{"formula": "Ba₂InO₃Br", "sg": "P4/nmm", "case": "n-type carriers", "xc": "r2SCAN+SOC", "thermopower at 900 K for a doping level of 1e+18 cm⁻³ [uV/K]": -528, "thermopower at 900 K for a doping level of 1e+19 cm⁻³ [uV/K]": -333, "thermopower at 900 K for a doping level of 1e+20 cm⁻³ [uV/K]": -159}
{"formula": "Rb₃Tl₂PaS₆", "sg": "C2/m", "xc": "r2SCAN+rVV10", "ΔE_f [eV atom⁻¹]": -1.21}
{"formula": "SrCaTi₂O₆", "sg": "Pmc2₁", "case": "n-type carriers", "xc": "HSE06+SOC", "maximum power factor divided by relaxation time at 300 K with a Seebeck coefficient magnitude of at least 100 μV/K [×10¹⁰ W/(m K² s)]": 24}
{"formula": "Ti₂TaMo₃", "sg": "P2/m", "xc": "DFT-PBEsol", "electrical resistivity at 300 K [uOhm cm]": 22.4}
{"formula": "C-ended ditungsten carbide (110) with a ruthenium(0001) overlayer", "xc": "r2SCAN+rVV10", "equilibrium interfacial distance d_0 [Å]": 1.70}
{"formula": "TlErGeBr₆", "sg": "P312", "xc": "r2SCAN+rVV10", "ab-plane hole mass [m_0]": 1.5, "c-axis hole mass m_h,c [m_0]": 2.2}
{"formula": "Al₂GeTe", "sg": "I4̄2d", "case": "Sn substitutional on Te (SnTe)", "xc": "r2SCAN+rVV10, against HSE06's band edges", "donor level below the CBM [eV]": 1.56, "depth of the deepest CTL from the closest band edge [eV]": 0.69}
{"formula": "Ta₃B₄", "sg": "Immm", "xc": "LAK", "N(E) within ~0.2 eV of E_F [states/eV per atom]": 0.248}
{"formula": "CaZnOS", "sg": "P6₃mc", "case": "N substitutional on S (NS)", "xc": "r2SCAN with HSE06 band edges", "no-phonon line energy for electron trapping by the defect in charge state 0 [eV]": 2.90, "reorganization energy for electron capture by the q = 0 defect [eV]": 1.15, "⟨ħω⟩ (e⁻ capture, initial q = 0) [meV]": 35, "lower-bound Huang-Rhys factor for capture of an electron by the defect with charge 0": 32.7, "E_em (radiative e⁻ capture, initial charge 0) [eV]": 1.75}
{"formula": "AgBi2RuO6", "sg": "R3", "xc": "DFT-r2SCAN", "C11 [GPa]": 157, "C12 [GPa]": 144, "C13 [GPa]": 57.1, "C33 [GPa]": 72.0, "C44 [GPa]": 27.8, "C14 [GPa]": -4.4}
{"formula": "Ag₂HgSnTe₃S", "sg": "Cm", "xc": "HSE06+SOC", "undoped conductivity-to-relaxation-time ratio in the third most conductive principal direction at 300 K [×10¹⁸ per Ω m s]": 0.00016, "undoped conductivity-to-relaxation-time ratio in the third most conductive principal direction at 600 K [×10¹⁸ per Ω m s]": 0.034, "undoped conductivity-to-relaxation-time ratio in the third most conductive principal direction at 900 K [×10¹⁸ per Ω m s]": 0.28}
{"formula": "KCoVSe₃", "sg": "P2₁/m", "xc": "r2SCAN shifted to the HSE06 gap", "calculated optical absorption onset relative to E_g [eV]": 0.08, "photon energy at which the direct absorption coefficient reaches 10 μm⁻¹ [eV]": 1.30, "linear absorption coefficient (direct transitions, 589 nm) [per μm]": 35, "ideal solar cell efficiency for a 0.5 μm thick absorber with direct absorption only [%]": 29.4}
{"formula": "ZnAl2Te2Se2", "sg": "C2", "case": "at 300 K", "xc": "r2SCAN+rVV10", "cubic anharmonicity of the forces at classical thermal amplitudes as a percentage of the harmonic term": 18, "percent of heat-carrying phonon scattering due to four-phonon processes": 8, "percentage contribution of tunneling to thermal conductivity": 1}
{"formula": "MgNi2Ge", "sg": "P63/mmc", "xc": "DFT-r2SCAN", "remark": "metallic, and in good metals electrons carry most of the heat", "ratio of bulk to shear moduli (K/G)": 1.64, "longitudinal wave speed c_L [km s⁻¹]": 5.44, "shear sound velocity [km s⁻¹]": 3.16, "v_m [km s⁻¹]": 3.50, "Debye temperature T_D [K]": 436, "κ_min [W/m·K]": 1.1}
{"formula": "YBi₂TaO₇", "sg": "Imma", "xc": "r2SCAN shifted to the HSE06 gap", "refractive index at 589 nm for light polarized along a": 2.45, "refractive index at 589 nm for light polarized along b": 2.47, "index of refraction along c at a wavelength of 589 nm": 2.39}
{"formula": "skutterudite CoAs3", "sg": "Im-3", "xc": "PBE+U", "bulk modulus B_0 [GPa]": 111, "measured": "bulk modulus 101 GPa (skutterudite)"}